Computed values

At the HSE06 level, La$_{6}$NiTe$_{5}$ (lanthanum nickel telluride) (C2/m) shows a largest magnitude of the magnetisation integrated over one Ni-centred atomic sphere of 0.39 μ_B.

According to HSE06, CsBa(CO$_{3}$)$_{2}$ (C2/c) has a largest magnitude of the magnetisation integrated over one O-centred atomic sphere of 0.11 μ_B.

According to HSE06, Y3Te2 (R-3m) has a largest magnitude of the magnetisation integrated over one Y-centred atomic sphere of 0.12 μ_B.

At the HSE06 level, Ba$_{2}$CrPuO$_{6}$ (barium chromium plutonium oxide) (Fm$\bar{3}$m) shows a largest magnitude of the magnetisation integrated over one Pu-centred atomic sphere of 2.84 μ_B and a largest magnitude of the magnetisation integrated over one Cr-centred atomic sphere of 2.49 μ_B.

According to HSE06, Ca$_{2}$MgMn$_{2}$O$_{8}$·2H$_{2}$O (P$\bar{1}$) has a largest magnitude of the magnetisation integrated over one Mn-centred atomic sphere of 1.56 μ_B.

According to HSE06, NiUCl6 (C2/m) has a largest magnitude of the magnetisation integrated over one U-centred atomic sphere of 1.85 μ_B and a largest magnitude of the magnetisation integrated over one Ni-centred atomic sphere of 1.69 μ_B.

At the HSE06 level, CsRbAuF$_{6}$ (cesium rubidium gold fluoride) (Cm) shows a largest magnitude of the magnetisation integrated over one Au-centred atomic sphere of 0.40 μ_B and a largest magnitude of the magnetisation integrated over one F-centred atomic sphere of 0.23 μ_B.

At the HSE06 level, AgCuCr$_{2}$O$_{4}$ (silver copper chromium oxide) (P$\bar{6}$m2) shows a largest magnitude of the magnetisation integrated over one Cr-centred atomic sphere of 2.47 μ_B.

According to HSE06, Fe(SeO3)F (P21/c) has a largest magnitude of the magnetisation integrated over one Fe-centred atomic sphere of 4.04 μ_B and a largest magnitude of the magnetisation integrated over one O-centred atomic sphere of 0.10 μ_B.

According to HSE06, Rb2NbI5Cl (I4mm) has a largest magnitude of the magnetisation integrated over one Nb-centred atomic sphere of 0.62 μ_B.

At the HSE06 level, Rb$_{2}$BaCr$_{3}$F$_{12}$ (rubidium barium chromium fluoride) (R$\bar{3}$m) shows a largest magnitude of the magnetisation integrated over one Cr-centred atomic sphere of 2.67 μ_B.

According to HSE06, Fe$_{2}$OF$_{3}$ (Amm2) has a largest magnitude of the magnetisation integrated over one Fe-centred atomic sphere of 3.97 μ_B and a largest magnitude of the magnetisation integrated over one O-centred atomic sphere of 0.27 μ_B.

According to HSE06, NiF$_{2}$ (nickel fluoride) (Pbcn) has a largest magnitude of the magnetisation integrated over one Ni-centred atomic sphere of 1.76 μ_B. Measurements on NiF2 (rutile, P42/mnm) find an ordered moment of 2 μB (for Ni).

At the HSE06 level, Ba2FeO4 (I4/mmm) shows a largest magnitude of the magnetisation integrated over one Fe-centred atomic sphere of 3.52 μ_B.

At the HSE06 level, ZnNiF$_{5}$ (zinc nickel fluoride) (C2/c) shows a largest magnitude of the magnetisation integrated over one Ni-centred atomic sphere of 0.88 μ_B.

At the HSE06 level, α-Cu$_{2}$As$_{2}$O$_{7}$ shows a largest magnitude of the magnetisation integrated over one Cu-centred atomic sphere of 0.78 μ_B.